Simulation summary

crystal & space group & theory & result \\
\hline
Ba4BiTe3 (barium bismuth telluride) & #221 & r²SCAN+rVV10 & 5p-projected electron count per Ba site in the occupied bands 6.0; centroid of the occupied Ba 5p PDOS (E_F = 0) -12.96 eV; 6s-projected electron count per Bi site in the occupied bands 1.9; centroid of the occupied Bi 6s PDOS (E_F = 0) -9.44 eV; 6p-projected electron count per Bi site in the occupied bands 4.5; centroid of the occupied Bi 6p PDOS (E_F = 0) -0.64 eV \\
LaScSe3 (lanthanum scandium selenide) & #62 & r²SCAN+rVV10 & 5d-projected electron count per La site in the occupied bands 1.7; 4f-projected electron count per La site in the occupied bands 0.2; occupied La 4f band centre relative to the VBM -2.08 eV; 3d-projected electron count per Sc site in the occupied bands 1.6; 4p-projected electron count per Se site in the occupied bands 4.7; occupied Se 4p band centre relative to the VBM -2.85 eV \\
Sc-Rh-Cu compound ScRh2Cu & #123 & DFT-r2SCAN & 3d-projected electron count per Sc site in the occupied bands 1.9; centroid of the occupied Sc 3d PDOS (E_F = 0) -2.53 eV; 4d-projected electron count per Rh site in the occupied bands 8.4; centroid of the occupied Rh 4d PDOS (E_F = 0) -2.31 eV; 3d-projected electron count per Cu site in the occupied bands 9.7; centroid of the occupied Cu 3d PDOS (E_F = 0) -2.79 eV \\
Pt6InSb (platinum indium antimonide) & #123 & DFT-r2SCAN & 5d-projected electron count per Pt site in the occupied bands 9.0; centroid of the occupied Pt 5d PDOS (E_F = 0) -3.45 eV; 5s-projected electron count per In site in the occupied bands 1.2; centroid of the occupied In 5s PDOS (E_F = 0) -6.66 eV; 5p-projected electron count per In site in the occupied bands 2.0; centroid of the occupied In 5p PDOS (E_F = 0) -5.06 eV \\
Co5V2O8(OH)4 & C2/m & r²SCAN+U & 3d-projected electron count per Co site in the occupied bands 7.2; occupied Co 3d band centre relative to the VBM -2.54 eV; 3d-projected electron count per V site in the occupied bands 2.9; occupied V 3d band centre relative to the VBM -4.00 eV; 2p-projected electron count per O site in the occupied bands 5.0; occupied O 2p band centre relative to the VBM -3.54 eV \\
La-Ni-Au compound La2NiAu & #11 & DFT-r2SCAN & 5d-projected electron count per Au site in the occupied bands 9.5; centroid of the occupied Au 5d PDOS (E_F = 0) -5.19 eV \\
Zr6B2CS3 & #12 & DFT-r2SCAN & 3p-projected electron count per S site in the occupied bands 4.7; centroid of the occupied S 3p PDOS (E_F = 0) -5.14 eV \\
Nb-V-W compound Nb6VW2 & #12 & DFT-r2SCAN & 4d-projected electron count per Nb site in the occupied bands 4.3; centroid of the occupied Nb 4d PDOS (E_F = 0) -1.83 eV; 3d-projected electron count per V site in the occupied bands 3.8; centroid of the occupied V 3d PDOS (E_F = 0) -1.34 eV; 5d-projected electron count per W site in the occupied bands 5.0; centroid of the occupied W 5d PDOS (E_F = 0) -1.94 eV \\
C18H18S4 & #14 & r²SCAN+rVV10 & 2p-projected electron count per C site in the occupied bands 3.1; 1s-projected electron count per H site in the occupied bands 0.7; occupied H 1s band centre relative to the VBM -5.75 eV; 3p-projected electron count per S site in the occupied bands 4.2; occupied S 3p band centre relative to the VBM -2.41 eV \\
Y2AuAs (yttrium gold arsenide) & #63 & DFT-r2SCAN & 4d-projected electron count per Y site in the occupied bands 2.0; 5d-projected electron count per Au site in the occupied bands 9.6; centroid of the occupied Au 5d PDOS (E_F = 0) -4.99 eV; 4s-projected electron count per As site in the occupied bands 1.5; centroid of the occupied As 4s PDOS (E_F = 0) -10.75 eV; 4p-projected electron count per As site in the occupied bands 4.0 \\
lanthanum aluminate & #2 & DFT-r2SCAN & 2p-projected electron count per O site in the occupied bands 5.0; occupied O 2p band centre relative to the VBM -1.62 eV \\
Zr4Cr4Si7 (zirconium chromium silicide) & #139 & DFT-r2SCAN & 4d-projected electron count per Zr site in the occupied bands 3.2; centroid of the occupied Zr 4d PDOS (E_F = 0) -2.52 eV; 3d-projected electron count per Cr site in the occupied bands 5.2; centroid of the occupied Cr 3d PDOS (E_F = 0) -2.44 eV; 3p-projected electron count per Si site in the occupied bands 2.9; centroid of the occupied Si 3p PDOS (E_F = 0) -3.56 eV \\
cubic perovskite TlMnCl3 & Pm-3m & r²SCAN+U+rVV10 & 6s-projected electron count per Tl site in the occupied bands 2.0; occupied Tl 6s band centre relative to the VBM -3.06 eV; 6p-projected electron count per Tl site in the occupied bands 0.7; 3d-projected electron count per Mn site in the occupied bands 5.2; occupied Mn 3d band centre relative to the VBM -2.36 eV; 3p-projected electron count per Cl site in the occupied bands 5.6 \\
Ca2Rh5GaP2 & P4/mbm & DFT-r2SCAN & 4d-projected electron count per Rh site in the occupied bands 8.4; centroid of the occupied Rh 4d PDOS (E_F = 0) -2.98 eV; 4s-projected electron count per Ga site in the occupied bands 1.2; centroid of the occupied Ga 4s PDOS (E_F = 0) -7.09 eV; 4p-projected electron count per Ga site in the occupied bands 2.4; centroid of the occupied Ga 4p PDOS (E_F = 0) -3.08 eV \\
SrCaIn2Br6 (strontium calcium indium bromide) & #146 & r²SCAN+rVV10 & 5s-projected electron count per In site in the occupied bands 2.0; occupied In 5s band centre relative to the VBM -2.06 eV; 5p-projected electron count per In site in the occupied bands 0.8; 4p-projected electron count per Br site in the occupied bands 5.6; occupied Br 4p band centre relative to the VBM -2.07 eV \\
C4H8Cl2N8Zn & #2 & r²SCAN+rVV10 & 1s-projected electron count per H site in the occupied bands 0.5; occupied H 1s band centre relative to the VBM -7.50 eV; 3p-projected electron count per Cl site in the occupied bands 5.7; occupied Cl 3p band centre relative to the VBM -1.24 eV \\